ordered SnSb0.8As0.2 (I4/mmm, No. 139)
functional: r2SCAN+rVV10
Sn 5s contribution to N(EF) in states per eV per Sn atom: 0.10
Sn 5p contribution to N(EF) in states per eV per Sn atom: 0.22
Sb 5s contribution to N(EF) in states per eV per Sb atom: 0.030
Sb 5p contribution to N(EF) in states per eV per Sb atom: 0.34
As 4s contribution to N(EF) in states per eV per As atom: 0.023
As 4p contribution to N(EF) in states per eV per As atom: 0.30

FeMn2Si (Pmmm, No. 47)
functional: r2SCAN
intraband plasma frequency: 2.42 eV
root mean square (RMS) electron velocity on the Fermi surface: 2.48 ×10⁵ m/s
ρ0λ product: 22.3 ×10⁻¹⁶ Ω m²
minimum plasma energy ħω_p: 1.22 eV
Drude plasma energy (maximum over directions): 3.29 eV
ρ0λ along the best axis: 13.3 ×10⁻¹⁶ Ω m²

Ni5Co5La2 (Pmmm, No. 47)
functional: r2SCAN
μ0M: 0.67 T
spin polarisation P(EF): -55 %

Cs2NaBrF6 (I4/mmm)
functional: r2SCAN
energy above the ground-state hull: 33 meV atom⁻¹
cohesive energy per atom: 3.08 eV per atom
ρ_calc: 4.16 g/cc

Ti2NbC (C2/m), (100) surface, 9.9 Å film
functional: r2SCAN
average nearest-neighbour interatomic distance: 2.235 Å
slab thickness between the outermost nuclei: 8.375 Å
min. internuclear distance: 2.078 Å

Ca2Cu(SeO2Cl)2(SeO3)2 (P-1)
functional: r2SCAN+U
energy above the ground-state hull: 9 meV atom⁻¹
ρ_calc: 3.66 g/cc

Ir2LaB2 (Fddd, No. 70)
functional: Eliashberg theory (on r2SCAN's linear response, with PBEsol's spin-orbit correction)
γ (r2SCAN, with SOC correction if any): 7.77 mJ/(mol K²)
r2SCAN superconducting critical temperature from the anisotropic Eliashberg equations with any spin–orbit coupling (SOC) correction applied: 1.9 K
dimensionless e-ph coupling constant: 0.574
r2SCAN-based isotropic Migdal–Eliashberg critical temperature corrected for spin-orbit interaction where applicable: 1.9 K
relative width of the superconducting gap distribution on the Fermi surface in r2SCAN, with any spin-orbit coupling correction: 19 %
clean-limit London penetration depth (r2SCAN, with any spin-orbit correction): 74 nm

Bi2CoZr4 (I4/mcm, No. 140)
functional: r2SCAN
R at λ = 450 nm: 46 %
R at λ = 550 nm: 51 %
R at λ = 633 nm: 49 %
R at λ = 650 nm: 49 %